- WSi2/Si(111), with interfacial Bi: r2SCAN meta-GGA specific interface energy γi 1.88 J m⁻²
- CuZn(110)/V-terminated V3Si(001) interface: r2SCAN+rVV10 W_sep 3.29 J m⁻², work of adhesion (capped at twice the metal surface energy) 3.23 J m⁻², wetting angle θ 0 deg, film–substrate separation 1.31 angstrom
- Y2NBi (P4/nmm), +2% biaxial strain in the (110) plane: AM05 density of states N(E) averaged over approximately EF ± 0.2 eV 0.107 states/eV per atom, total energy per atom referenced to zero strain 9.872 meV atom⁻¹, mean in-plane stress σ∥ (positive = tensile) 3.317 GPa
- Ti4Y3LaO12 (Pm): r2SCAN+U principal component of the electric field gradient at the lanthanum site -10.1 ×10²¹ V/m², lanthanum electric field gradient (EFG) asymmetry parameter 0.16, magnitude of e²qQ/h at the La site 50.1 MHz, frequency of the uppermost La NQR line 10.7 MHz
- Rb2SrCr2O8 (R-3m): r2SCAN meta-GGA V/N 15.9 Å3/atom
- Ga5CoHo (P4/mmm): r2SCAN meta-GGA (remark: metallic, and in good metals electrons carry most of the heat) B/G ratio 1.59, longitudinal wave velocity 4.73 km/s, transverse sound velocity 2.77 km/s, Debye sound velocity vD 3.07 km/s, Debye temperature θD 357 K, theoretical minimum κL 0.87 W/(m K)
- Al2Ag10Sr (Fmmm): r2SCAN meta-GGA principal component of the electric field gradient at the strontium site -0.94 ×10²¹ V/m², strontium electric field gradient (EFG) asymmetry parameter 0.65, magnitude of e²qQ/h at the Sr site 6.96 MHz, frequency of the uppermost Sr NQR line 1.12 MHz, principal component of the electric field gradient at the aluminum site -0.69 ×10²¹ V/m², aluminum electric field gradient (EFG) asymmetry parameter 0.01
- NbTa8 (110) surface (I4/mmm), 7.0 Å film: r2SCAN+SOC WF 4.89 eV
- BaLa2O4 (Fd-3m), Ba vacancy: r2SCAN with HSE06 band edges number of unpaired electrons per defect of charge +2 2, number of unpaired electrons per defect of charge +1 1, number of unpaired electrons per defect of charge 0 0.00, number of unpaired electrons per defect of charge -1 1, number of unpaired electrons per defect of charge -2 0.00
- TlCuAsO4 (C2/c): r2SCAN+U mean Cu spin magnetic moment including the spin polarization it induces 1 μ_B
- HfZnN2 (P3m1): HSE06 hybrid DFT formation energy from the elements -1.06 eV atom⁻¹
- ZrMg2S2O2 (Cm): DFT-LDA harmonic mean of the directional hole effective masses 0.607 mₑ, alloy formation enthalpy from the C2/m parent compounds Mg2ZrO4 and Mg2ZrS4 73.14 meV atom⁻¹